{"compound": "Mn2PtPd intermetallic", "space_group": "P4/mmm, No. 123", "method": "r2SCAN", "remark": "not the ground state", "volume of the unit cell [Å³]": 60.07, "number of atoms in the cell": 4}
{"compound": "Au5SiP", "space_group": "P4/mmm", "method": "r2SCAN", "unit cell volume (Z = 1) [Å³]": 124.4}
{"compound": "TiNb3Cu2Al6", "space_group": "R3m", "method": "PBEsol", "volume of the unit cell (hexagonal axes) [Å³]": 535.5, "number of atoms in the cell": 36, "volume per atom [Å³]": 14.87}
{"compound": "Y6Zr3NbSn6", "space_group": "P312", "method": "r2SCAN", "cell volume V [Å³]": 406.1, "number of atoms in the cell": 16}
{"compound": "Ca4Si2SeS7", "space_group": "Pm, No. 6", "method": "PET-OMat-S (machine-learned potential)", "unit-cell volume [Å³]": 331.6, "number of formula units Z": 1}
{"compound": "InGaSb2 (indium gallium antimonide)", "space_group": "R3m, No. 160", "method": "optB88-vdW", "unit cell volume (hexagonal axes) [Å³]": 808.8, "number of formula units Z": 6, "volume per atom [Å³]": 33.70}
{"compound": "ScTa3N6", "space_group": "P21/c", "method": "r2SCAN", "conventional cell volume [Å³]": 406.0, "number of formula units Z": 4}
{"compound": "iron(III) niobate", "space_group": "F222, No. 22", "method": "PBEsol", "unit cell volume (Z = 4) [Å³]": 291.0, "volume per atom [Å³]": 12.12}
{"compound": "silver gallium selenide", "space_group": "P3m1, No. 156", "method": "MACE-MPA-0 (machine-learned potential)", "unit-cell volume [Å³]": 106.3, "number of atoms in the cell": 4}
{"compound": "Hf2Co intermetallic", "space_group": "I4/mcm, No. 140", "method": "r2SCAN", "volume of the unit cell [Å³]": 213.5, "number of atoms in the cell": 12}
{"compound": "BaV10O15", "space_group": "Cmce", "method": "r²SCAN+U", "unit cell volume [Å³]": 1125, "number of formula units Z": 4}
{"compound": "LuK3H2F4", "space_group": "C2/m, No. 12", "method": "r2SCAN", "cell volume V [Å³]": 377.2, "number of formula units Z": 2, "volume per atom [Å³]": 18.86}
{"compound": "LiTbMgHg4 intermetallic", "space_group": "P4/nmm, No. 129", "method": "r2SCAN", "cell volume V (Z = 2) [Å³]": 297.6, "volume per atom [Å³]": 21.26}
{"compound": "MoCo8Ni intermetallic", "space_group": "P3m1, No. 156", "method": "PET-OMat-S (machine-learned potential)", "cell volume [Å³]": 113.8, "number of formula units Z": 1, "volume per atom [Å³]": 11.38}
{"compound": "K8Ag8Bi7RhCl40", "space_group": "P-1", "method": "HSEsol", "cell volume (64 atoms) [Å³]": 1896}
{"compound": "Ta3Co7FeAl intermetallic", "space_group": "P3m1, No. 156", "method": "HSEsol", "volume of the unit cell [Å³]": 154.4, "number of formula units Z": 1, "volume per atom [Å³]": 12.87}